Calculated properties

1. monoclinic scandium palladium antimonide (ScPd<sub>6</sub>Sb<sub>2</sub>) (No. 12): DFT (r2SCAN) shear modulus 28.8 GPa, Young modulus 80.8 GPa, Poisson's ratio 0.40, ρ<sub>calc</sub> 10.2 g/cc, incompressibility K 138 GPa, A<sub>U</sub> 1.3
2. CrPd5S (P4/mmm): DFT (r2SCAN) shear modulus 47.0 GPa, Young modulus 128 GPa, Poisson's ratio 0.36, ρ<sub>calc</sub> 9.63 g/cc, incompressibility K 157 GPa, A<sub>U</sub> 0.46
3. LaCoN3 (C2/m): DFT (r2SCAN) shear modulus 22 GPa, Young modulus 61 GPa
4. tetragonal rubidium copper manganese selenide (RbCuMnSe<sub>2</sub>) (No. 119): DFT (r2SCAN) shear modulus 19 GPa, Young modulus 47 GPa
5. orthorhombic intermetallic YAg<sub>6</sub>Zn<sub>6</sub> (No. 71): DFT (r2SCAN) shear modulus 30.0 GPa, Young modulus 81.9 GPa, Poisson's ratio 0.36, ρ<sub>calc</sub> 8.70 g/cc, incompressibility K 99.8 GPa, A<sub>U</sub> 0.70
6. BiGa2RuO8 (Cmmm): DFT (r2SCAN) shear modulus 91.6 GPa, Young modulus 239 GPa, Poisson's ratio 0.30, ρ<sub>calc</sub> 7.26 g/cc, incompressibility K 200 GPa, A<sub>U</sub> 1.4
7. triclinic Co<sub>3</sub>Fe<sub>4</sub>(PO<sub>4</sub>)<sub>6</sub> (No. 2): r2SCAN+U shear modulus 59.5 GPa, Young modulus 154 GPa, Poisson's ratio 0.29, ρ<sub>calc</sub> 3.93 g/cc, incompressibility K 121 GPa, A<sub>U</sub> 0.27
8. tetragonal Ti<sub>2</sub>Fe<sub>2</sub>CoRhGa<sub>2</sub> (No. 115): DFT (r2SCAN) shear modulus 125 GPa, Young modulus 308 GPa, Poisson's ratio 0.23, ρ<sub>calc</sub> 8.44 g/cc, incompressibility K 190 GPa, A<sub>U</sub> 0.05
9. HfTiMn2 (P4/mmm): DFT (r2SCAN) shear modulus 39.5 GPa, Young modulus 101 GPa, Poisson's ratio 0.28, ρ<sub>calc</sub> 8.53 g/cc, incompressibility K 76.1 GPa, A<sub>U</sub> 0.86
10. In36IrTe18Se17 (P3m1): r2SCAN+rVV10 shear modulus 16 GPa, Young modulus 41 GPa
11. Li16Mn7ZrTe8O48 (R3): r2SCAN+U shear modulus 113 GPa, Young modulus 272 GPa
12. monoclinic intermetallic Ba<sub>2</sub>Sr<sub>3</sub>Au<sub>2</sub> (No. 12): DFT (r2SCAN) shear modulus 9.6 GPa, Young modulus 24.1 GPa, Poisson's ratio 0.26, ρ<sub>calc</sub> 5.20 g/cc, incompressibility K 16.4 GPa, A<sub>U</sub> 0.45
13. Ni2SnGe (Pbcm): DFT (r2SCAN) shear modulus 47 GPa, Young modulus 125 GPa
14. rhombohedral copper tin phosphide (Cu<sub>4</sub>SnP<sub>10</sub>) (No. 160): r2SCAN+rVV10 shear modulus 60 GPa, Young modulus 140 GPa
15. Y2Sc2In2O (I4/mmm): DFT (r2SCAN) shear modulus 51.0 GPa, Young modulus 126 GPa, Poisson's ratio 0.23, ρ<sub>calc</sub> 5.44 g/cc, incompressibility K 78.0 GPa, A<sub>U</sub> 0.47
16. monoclinic hafnium tantalum carbide (Hf<sub>5</sub>TaC<sub>6</sub>) (No. 12): DFT (r2SCAN) shear modulus 211 GPa, Young modulus 498 GPa
17. orthorhombic intermetallic Sr<sub>2</sub>RhPdIn<sub>4</sub> (No. 38): DFT (r2SCAN) shear modulus 27.5 GPa, Young modulus 70.7 GPa, Poisson's ratio 0.28, ρ<sub>calc</sub> 7.18 g/cc, incompressibility K 50.7 GPa, A<sub>U</sub> 0.87
18. monoclinic strontium lead oxide (SrPbO<sub>2</sub>) (No. 15): DFT (r2SCAN) shear modulus 33 GPa, Young modulus 84 GPa
19. tetragonal scandium tin arsenide (Sc<sub>5</sub>Sn<sub>2</sub>As) (No. 140): DFT (r2SCAN) shear modulus 33.7 GPa, Young modulus 87.7 GPa, Poisson's ratio 0.30, ρ<sub>calc</sub> 4.99 g/cc, incompressibility K 71.9 GPa
20. orthorhombic bismuth tantalum nitride (BiTa<sub>29</sub>N<sub>50</sub>) (No. 38): DFT (r2SCAN) shear modulus 104 GPa, Young modulus 274 GPa
21. trigonal magnesium vanadium oxide (Mg<sub>2</sub>VO<sub>3</sub>) (No. 164): DFT (r2SCAN) shear modulus 126 GPa, Young modulus 304 GPa
22. Pd20Sb7 (R-3): DFT (r2SCAN) shear modulus 30.1 GPa, Young modulus 84.7 GPa, Poisson's ratio 0.41, ρ<sub>calc</sub> 11.1 g/cc, incompressibility K 153 GPa, A<sub>U</sub> 0.43 [measured: density 11.3 g/cm³ (rhombohedral, X-ray diffraction)]
23. rhombohedral titanium ruthenium selenide (Ti<sub>3</sub>RuSe<sub>6</sub>) (No. 148): DFT (r2SCAN) shear modulus 52.8 GPa, Young modulus 126 GPa, Poisson's ratio 0.19, ρ<sub>calc</sub> 6.07 g/cc, incompressibility K 67.5 GPa
24. orthorhombic intermetallic TbAl<sub>4</sub> (No. 74): DFT (r2SCAN) shear modulus 59.3 GPa, Young modulus 144 GPa, Poisson's ratio 0.21, ρ<sub>calc</sub> 4.70 g/cc, incompressibility K 82.1 GPa, A<sub>U</sub> 0.13 [measured: TbAl4 (phase not stated): density 4.661 g/cm³ (X-ray density)]
25. tetragonal intermetallic Pt<sub>4</sub>Au<sub>5</sub> (No. 139): DFT (r2SCAN) shear modulus 33.0 GPa, Young modulus 93.7 GPa, Poisson's ratio 0.42, ρ<sub>calc</sub> 19.8 g/cc, incompressibility K 198 GPa, A<sub>U</sub> 1.7
26. CuNi3O4 (Cmmm): r2SCAN+U shear modulus 90.2 GPa, Young modulus 235 GPa, Poisson's ratio 0.30, ρ<sub>calc</sub> 6.79 g/cc, incompressibility K 189 GPa, A<sub>U</sub> 0.30
27. cubic sodium barium iridium hydride (NaBaIrH<sub>6</sub>) (No. 216): DFT (r2SCAN) shear modulus 15.5 GPa, Young modulus 40.8 GPa, Poisson's ratio 0.31, ρ<sub>calc</sub> 5.04 g/cc, incompressibility K 36.4 GPa, A<sub>U</sub> 0.29
28. orthorhombic intermetallic Ca<sub>2</sub>Ir<sub>2</sub>Cu (No. 71): DFT (r2SCAN) shear modulus 44.4 GPa, Young modulus 116 GPa, Poisson's ratio 0.31, ρ<sub>calc</sub> 8.74 g/cc, incompressibility K 95.5 GPa, A<sub>U</sub> 1.0
29. orthorhombic terbium iridium silicide (TbIrSi) (No. 62): DFT (r2SCAN) shear modulus 73 GPa, Young modulus 188 GPa
30. rhombohedral Ni<sub>3</sub>Se<sub>2</sub>: DFT (r2SCAN) shear modulus 54 GPa, Young modulus 140 GPa
31. monoclinic C<sub>15</sub>H<sub>12</sub>BrNO (No. 4): r2SCAN+rVV10 shear modulus 4.9 GPa, Young modulus 13.1 GPa, Poisson's ratio 0.32, ρ<sub>calc</sub> 1.67 g/cc, incompressibility K 12.1 GPa, A<sub>U</sub> 5.3
32. monoclinic intermetallic Ni<sub>4</sub>TlPb<sub>4</sub>Bi<sub>8</sub> (No. 4): DFT (r2SCAN) shear modulus 6 GPa, Young modulus 16 GPa